Calculated properties

DFT (PBEsol) run on hexagonal AlCsSiO4 (P63) finished: cell volume = 225.5 Å³, number of formula units Z = 2
PET-MAD-S 1.6 (machine-learned potential) run on cubic molybdenum aluminum germanide (Mo6AlGe) (Pm-3) finished: cell volume (Z = 1) = 121.0 Å³
SevenNet-0 (machine-learned potential) run on tetragonal ordered V3Al0.5Ga0.5 (P-4m2) finished: cell volume = 221.0 Å³, number of atoms in the cell = 16
DFT (PBEsol) run on monoclinic LiP3O8 (C2/m) finished: cell volume = 276.7 Å³, number of formula units Z = 2, volume per atom = 11.53 Å³
r2SCAN+rVV10 run on tetragonal silver magnesium tin telluride (Ag2MgSnTe4) (I-42m) finished: cell volume (16 atoms) = 529.0 Å³
DFT (r2SCAN) run on orthorhombic MoCs2O2F4 (Imm2) finished: cell volume = 382.5 Å³, number of formula units Z = 2
r2SCAN+SOC run on hexagonal yttrium copper phosphide (YCuP) (P-6m2) finished: cell volume (Z = 1) = 52.63 Å³, volume per atom = 17.54 Å³
DFT (r2SCAN) run on Ca3Zn2S5 (Pnma) finished: cell volume = 874.8 Å³, number of formula units Z = 4
DFT (PBEsol) run on trigonal SnGeSi4 (P3m1) finished: cell volume (Z = 1) = 135.8 Å³, volume per atom = 22.64 Å³
vdW-DF-cx run on monoclinic Ge5P12Se5 (Pm) finished: cell volume = 895.4 Å³, number of formula units Z = 2, volume per atom = 20.35 Å³
MACE-MPA-0+D3(BJ) (machine-learned potential) run on monoclinic Sc2GeSiO7 (Cm) finished: cell volume (Z = 2) = 266.8 Å³
hybrid DFT (HSE06) run on trigonal Sb3Al3N2As4 (P3m1) finished: cell volume (12 atoms) = 267.9 Å³
CHGNet 0.3.0 (machine-learned potential) run on B1 AlN finished: cell volume = 67.17 Å³, number of atoms in the cell = 8
PET-OMat-S+D3(BJ) (machine-learned potential) run on monoclinic ordered Mg0.5Cd0.5SnO3 (Cm) finished: cell volume = 262.0 Å³, number of atoms in the cell = 20
MACE-MPA-0 (machine-learned potential) run on orthorhombic magnesium indium telluride (MgIn2Te4) (Ama2) finished: cell volume = 1030 Å³, number of atoms in the cell = 28
DFT (PBE) run on orthorhombic intermetallic AgNi2Sn (Pmm2) finished: cell volume = 122.3 Å³, number of formula units Z = 2
vdW-DF-cx run on Li3NiCoMnO6 (C2) finished: cell volume (Z = 2) = 199.7 Å³
DFT (PBE) run on orthorhombic intermetallic Tb3Co3Ga (Cmcm) finished: cell volume = 530.3 Å³, number of atoms in the cell = 28
DFT (PBEsol) run on MgCu2-type Al2Sr finished: cell volume (Z = 8) = 551.9 Å³
DFT (r2SCAN) run on Cs2BaNp2O7 (I4/mmm) finished: cell volume = 454.6 Å³, number of formula units Z = 2
DFT (r2SCAN) run on tetragonal intermetallic FeIr2Al4 (I4/mmm) finished: cell volume = 200.2 Å³, number of atoms in the cell = 14
PET-MAD-S 1.6 (machine-learned potential) run on tetragonal barium gallium oxide (Ba3Ga2O6) (I4/mmm) finished: cell volume (Z = 2) = 339.9 Å³
r2SCAN+rVV10 run on monoclinic Sn2P2Se6 (P21/c) finished: cell volume = 516.8 Å³, number of atoms in the cell = 20, volume per atom = 25.84 Å³
PET-MAD-S 1.6 (machine-learned potential) run on orthorhombic intermetallic Ir3Mg (Cmmm) finished: cell volume (Z = 2) = 115.3 Å³
DFT (PBE) run on cubic intermetallic CdZn (Fd-3m) finished: cell volume = 302.6 Å³, number of formula units Z = 8, volume per atom = 18.91 Å³
DFT (r2SCAN) run on orthorhombic lead palladium platinum oxide (PbPdPt2O6) (Cmmm) finished: cell volume = 249.4 Å³, number of formula units Z = 2
DFT (r2SCAN) run on tetragonal samarium platinum silicide (SmPtSi) (I41md) finished: cell volume (Z = 4) = 249.5 Å³
r2SCAN+rVV10 run on Mg2Al2Se5 (P21) finished: cell volume = 453.8 Å³, number of atoms in the cell = 18
r2SCAN+SOC run on trigonal GeSi2 (P3m1) finished: cell volume = 251.3 Å³, number of formula units Z = 4
rVV10 run on monoclinic C7H5As (Pc) finished: cell volume = 317.1 Å³, number of formula units Z = 2, volume per atom = 12.20 Å³
PET-OMat-S (machine-learned potential) run on tetragonal barium iron antimonide (BaFe2Sb2) (I4/mmm) (remark: not the ground state) finished: cell volume (10 atoms) = 236.5 Å³
DFT (PBEsol) run on ZrWC2 (P-6m2) finished: cell volume = 44.77 Å³, number of atoms in the cell = 4